Calculated properties

According to RPBE, thortveitite-type manganese pyrophosphate has a unit cell volume of 270.2 Å³ and a number of atoms in the cell of 22.